First-principles data

compound & space group & method & result \\
\hline
Y2Zn6Ge3 & P-62m, hexagonal & r²SCAN & stiffness matrix element C11 165 GPa; stiffness matrix element C12 56.2 GPa; stiffness matrix element C13 48.5 GPa; stiffness matrix element C33 164 GPa; stiffness matrix element C44 55.1 GPa \\
Ba2CuSb2 & C2/m, monoclinic & r2SCAN+rVV10 & stiffness matrix element C11 73.4 GPa; stiffness matrix element C12 20.7 GPa; stiffness matrix element C13 25.0 GPa; stiffness matrix element C22 87.6 GPa; stiffness matrix element C23 25.3 GPa; stiffness matrix element C33 73.7 GPa \\
ScZr5N6 & C2/m & r²SCAN & stiffness matrix element C46 34.0 GPa \\
TiVC2 & P63/mmc & r²SCAN & stiffness matrix element C11 525 GPa; stiffness matrix element C12 136 GPa; stiffness matrix element C13 185 GPa; stiffness matrix element C33 471 GPa; stiffness matrix element C44 127 GPa \\
Sc4SnSe3 & I4/mmm & r²SCAN & stiffness matrix element C11 187 GPa; stiffness matrix element C12 25.8 GPa; stiffness matrix element C13 26.8 GPa; stiffness matrix element C33 182 GPa; stiffness matrix element C44 35.3 GPa; stiffness matrix element C66 34.8 GPa \\
Zr2V4Zn3N3 & C2/c & r²SCAN & stiffness matrix element C46 -1.7 GPa \\
La6BiSe5 & C2/m, monoclinic & r2SCAN+rVV10 & stiffness matrix element C11 116 GPa; stiffness matrix element C12 38.3 GPa; stiffness matrix element C13 56.6 GPa; stiffness matrix element C22 117 GPa; stiffness matrix element C23 57.3 GPa; stiffness matrix element C33 97.7 GPa \\
SrLa4In5 & P4/mmm, tetragonal & r²SCAN & stiffness matrix element C11 57.2 GPa; stiffness matrix element C12 39.9 GPa; stiffness matrix element C13 39.6 GPa; stiffness matrix element C33 58.0 GPa; stiffness matrix element C44 35.3 GPa; stiffness matrix element C66 38.8 GPa \\